## MgHf₂O₅(010) (Cmcm), slab thickness = 10.3 Å
r2SCAN results
mean NN distance: 1.971 Å
film thickness (nucleus to nucleus): 9.556 Å
minimum interatomic distance: 1.861 Å

## FeCo₅(101̄0) (P6̄2m), slab thickness = 7.4 Å
PBEsol results
mean NN distance: 2.358 Å
film thickness (nucleus to nucleus): 5.989 Å
minimum interatomic distance: 2.343 Å

## Lu₂C₃N₆ (R3̄c), using the Sc₂C₃N₆ cell parameters
HSE06 results
mean NN distance: 1.392 Å
⟨d_NN⟩ (Lu site, 6-fold coordination): 2.238 Å

## ZrCrSb (Pnma), uniaxial [010] strain of +1.6%, laterally clamped
r2SCAN results
mean NN distance: 2.788 Å
shortest bond length from Cr to its first coordination sphere: 2.710 Å
longest Cr bond length in the first coordination shell: 3.318 Å

## PtAg₅(101̄0) (P6̄2m), slab thickness = 17.0 Å
r2SCAN results
mean NN distance: 2.809 Å
film thickness (nucleus to nucleus): 15.65 Å
minimum interatomic distance: 2.776 Å

## Sr₃Sb₂P (P6̄2m), under +1.2% shear between [11̄00] and [112̄0]
HSE06 results
mean NN distance: 2.936 Å
shortest bond length from P to its first coordination sphere: 2.314 Å
longest P bond length in the first coordination shell: 2.314 Å

## TaRu₂Fe(110) (Fm3̄m), slab thickness = 4.3 Å
PBEsol results
mean NN distance: 2.512 Å
film thickness (nucleus to nucleus): 2.165 Å
minimum interatomic distance: 2.495 Å

## TaPt(110) (P4/nmm), slab thickness = 9.4 Å
r2SCAN results
mean NN distance: 2.617 Å
film thickness (nucleus to nucleus): 7.115 Å
minimum interatomic distance: 2.597 Å